First-principles data

Crystal	Symmetry	Method	Remark	Formation energy referenced to the Fd-3m phases of RbVN2 and CsVN2 [meV/atom]
V2RbCsN4	F-43m, No. 216	RPA@r²SCAN	doubtful: the cell and its end members may not have kept one structure	-2.918